gruzdevite (Cu6Hg3Sb4S12); r2SCAN meta-GGA; energy above the hull (EAH) 16 meV atom⁻¹; cohesion energy 3.11 eV per atom; density 5.66 g/cm³; formation energy with SOC -0.296 eV per atom [experimental value: density = 5.88 g/cm³ (gruzdevite, calculated from X-ray cell)]
AgZn3GaS5 (P1), (011) slab; r2SCAN meta-GGA; surface energy 0.38 J m-2
Sc2BiTe (P6_3/mmc); r2SCAN+rVV10; V/N 26.1 Å3/atom
Cu6MgO8 (Fm-3m); PBEsol+DMFT at 600 K; magnetic-ion PDOS normalized to the total DOS at the poorer DMFT gap edge (0 when the gap is absent or determined by a wide band) 0.00 %